Computed values

Calculations on monoclinic Ga2Ag2GeO6 [C2/m, no. 12] with r2SCAN+SOC yield an intrinsic S(900 K) along the σ_max axis of -713 μV K⁻¹, a Seebeck coefficient S of the undoped material at 900 K along the axis of second-highest conductivity of -446 μV K⁻¹ and a Seebeck coefficient S of the undoped material at 900 K along the principal axis of lowest conductivity of -414 μV K⁻¹. With HSE06+SOC, we obtain for MgHgSe2 [Pmn21] a Seebeck coefficient α at 900 K without doping of -451 μV K⁻¹. Calculations on K2AgAs [Cmcm] with r2SCAN+SOC yield a Seebeck coefficient α at 900 K without doping of -724 μV K⁻¹. Calculations on chalcopyrite lithium indium ditelluride [I-42d, no. 122] with r2SCAN+SOC yield a Seebeck coefficient α at 900 K without doping of -23 μV K⁻¹. With HSE06+SOC, we obtain for Ca3Ga2As4 [Pnnm] a Seebeck coefficient along a at zero doping and T = 600 K of 241 μV K⁻¹, a Seebeck coefficient along a at zero doping and T = 900 K of 250 μV K⁻¹, an undoped thermopower at 600 K with ∇T along b of -95 μV K⁻¹, a Seebeck tensor component S_cc at 600 K without doping of -598 μV K⁻¹ and a Seebeck tensor component S_cc at 900 K without doping of -449 μV K⁻¹. With r2SCAN+SOC, we obtain for Cu2CdGeTe3S [Cm] (remark: The undoped crystal's own electrons and holes change the coefficient by 10 μV/K or more up to 10¹⁸ per cm³ at 300 K, up to 10¹⁹ at 600 K and up to 10²⁰ at 900 K, and the second set's often at heavier doping and lower temperature too. Those values, of which some even have their sign reversed, hang on the gap, and on giving electrons and holes the same relaxation time. r2SCAN usually makes a gap too narrow. HSE06 gives these bands a gap of 0.66 eV) an intrinsic S(300 K) along the σ_max axis of 102 μV K⁻¹, an intrinsic S(600 K) along the σ_max axis of 25 μV K⁻¹, an intrinsic S(900 K) along the σ_max axis of -1 μV K⁻¹, a Seebeck coefficient S of the undoped material at 300 K along the axis of second-highest conductivity of -211 μV K⁻¹, a Seebeck coefficient S of the undoped material at 600 K along the axis of second-highest conductivity of -119 μV K⁻¹ and a Seebeck coefficient S of the undoped material at 900 K along the axis of second-highest conductivity of -71 μV K⁻¹. With r2SCAN+SOC, we obtain for monoclinic VSr2N3 [C2/c, no. 15] an intrinsic S(900 K) along the σ_max axis of -548 μV K⁻¹ and a Seebeck coefficient S of the undoped material at 900 K along the principal axis of lowest conductivity of 158 μV K⁻¹. With r2SCAN+SOC, we obtain for orthorhombic MgCaSrAs2 [Cmc21, no. 36] a Seebeck coefficient along a at zero doping and T = 600 K of -888 μV K⁻¹, a Seebeck coefficient along a at zero doping and T = 900 K of -624 μV K⁻¹, an undoped thermopower at 600 K with ∇T along b of -113 μV K⁻¹, an undoped thermopower at 900 K with ∇T along b of -150 μV K⁻¹, a Seebeck tensor component S_cc at 600 K without doping of 607 μV K⁻¹ and a Seebeck tensor component S_cc at 900 K without doping of 364 μV K⁻¹. With r2SCAN+SOC, we obtain for antiperovskite InNi3N (remark: The undoped crystal's own electrons and holes change the coefficient by 10 μV/K or more up to 10²¹ per cm³ at 300 K, up to 10²¹ at 600 K and up to 10²¹ at 900 K, and the second set's often at heavier doping and lower temperature too. Those values hang on the overlap, and on giving electrons and holes the same relaxation time. r2SCAN can close a real gap. HSE06 gives these bands no gap) a Seebeck coefficient α at 300 K without doping of 8 μV K⁻¹, a Seebeck coefficient α at 600 K without doping of 13 μV K⁻¹ and a Seebeck coefficient α at 900 K without doping of 12 μV K⁻¹. Calculations on monoclinic PdNi3TiZr2As4 [Pm, no. 6] with r2SCAN+SOC (remark: The undoped crystal's own electrons and holes change the coefficient by 10 μV/K or more up to 10²⁰ per cm³ at 300 K, up to 10²¹ at 600 K and up to 10²¹ at 900 K, and the second set's often at heavier doping and lower temperature too. Those values, of which some even have their sign reversed, hang on the overlap, and on giving electrons and holes the same relaxation time. r2SCAN can close a real gap. HSE06 gives these bands no gap) yield an intrinsic S(300 K) along the σ_max axis of 9 μV K⁻¹, an intrinsic S(600 K) along the σ_max axis of 25 μV K⁻¹, an intrinsic S(900 K) along the σ_max axis of 30 μV K⁻¹, a Seebeck coefficient S of the undoped material at 300 K along the axis of second-highest conductivity of -25 μV K⁻¹, a Seebeck coefficient S of the undoped material at 600 K along the axis of second-highest conductivity of -49 μV K⁻¹ and a Seebeck coefficient S of the undoped material at 900 K along the axis of second-highest conductivity of -52 μV K⁻¹. Calculations on LaSc3S6 [P21/m] with r2SCAN+SOC (remark: The undoped crystal's own electrons and holes change the coefficient by 10 μV/K or more up to 10¹⁸ per cm³ at 900 K, and the second set's often at heavier doping and lower temperature too. Those values hang on the gap, and on giving electrons and holes the same relaxation time. r2SCAN usually makes a gap too narrow. HSE06 gives these bands a gap of 1.45 eV) yield a Seebeck coefficient α at 600 K without doping of 106 μV K⁻¹ and a Seebeck coefficient α at 900 K without doping of 50 μV K⁻¹. With HSE06+SOC, we obtain for triclinic As2Te2S [P-1, no. 2] a Seebeck coefficient α at 600 K without doping of -350 μV K⁻¹ and a Seebeck coefficient α at 900 K without doping of -285 μV K⁻¹. With r2SCAN+SOC, we obtain for tetragonal Ca2Ba2P2S [I4/mmm, no. 139] (remark: The undoped crystal's own electrons and holes change the coefficient by 10 μV/K or more up to 10¹⁹ per cm³ at 900 K, and the second set's often at heavier doping and lower temperature too. Those values hang on the gap, and on giving electrons and holes the same relaxation time. r2SCAN usually makes a gap too narrow. HSE06 gives these bands a gap of 1.13 eV) a Seebeck coefficient α at 600 K without doping of -270 μV K⁻¹ and a Seebeck coefficient α at 900 K without doping of -226 μV K⁻¹. Calculations on orthorhombic Ag3SbS4 [Pmn21, no. 31] with r2SCAN+SOC (remark: The undoped crystal's own electrons and holes change the coefficient by 10 μV/K or more up to 10¹⁸ per cm³ at 600 K and up to 10¹⁹ at 900 K, and the second set's often at heavier doping and lower temperature too. Those values, of which some even have their sign reversed, hang on the gap, and on giving electrons and holes the same relaxation time. r2SCAN usually makes a gap too narrow. HSE06 gives these bands a gap of 1.20 eV) yield a Seebeck coefficient α at 300 K without doping of -652 μV K⁻¹, a Seebeck coefficient α at 600 K without doping of -344 μV K⁻¹ and a Seebeck coefficient α at 900 K without doping of -232 μV K⁻¹. Calculations on Cu2ZrTe3 [C2/m] with r2SCAN+SOC (remark: The undoped crystal's own electrons and holes change the coefficient by 10 μV/K or more up to 10¹⁹ per cm³ at 300 K, up to 10²⁰ at 600 K and up to 10²⁰ at 900 K, and the second set's often at heavier doping and lower temperature too. Those values, of which some even have their sign reversed, hang on the overlap, and on giving electrons and holes the same relaxation time. r2SCAN can close a real gap. HSE06 gives these bands a gap of 0.19 eV) yield an intrinsic S(300 K) along the σ_max axis of -12 μV K⁻¹, an intrinsic S(600 K) along the σ_max axis of -20 μV K⁻¹, an intrinsic S(900 K) along the σ_max axis of -27 μV K⁻¹, a Seebeck coefficient S of the undoped material at 300 K along the axis of second-highest conductivity of 20 μV K⁻¹, a Seebeck coefficient S of the undoped material at 600 K along the axis of second-highest conductivity of 7 μV K⁻¹ and a Seebeck coefficient S of the undoped material at 900 K along the axis of second-highest conductivity of 13 μV K⁻¹. Calculations on orthorhombic InCa2N [Cmcm, no. 63] with HSE06+SOC yield a Seebeck coefficient α at 300 K without doping of 16 μV K⁻¹, a Seebeck coefficient α at 600 K without doping of 19 μV K⁻¹ and a Seebeck coefficient α at 900 K without doping of 17 μV K⁻¹.